First-principles data

NbO4Sc (I-4, No. 82)
functional: r2SCAN meta-GGA
mean surface energy of the equilibrium shape: 0.94 J/m²
flatness of the equilibrium shape: 1
sphericity of the equilibrium shape: 0.82
formation energy of a 5 nm particle: -3.221 eV per atom

HfSbSc (Cmcm, No. 63)
functional: r²SCAN+rVV10
mean surface energy of the equilibrium shape: 1.13 J/m²
flatness of the equilibrium shape: 1.63
elongation of the equilibrium shape: 1
formation energy of a 5 nm particle: -0.540 eV per atom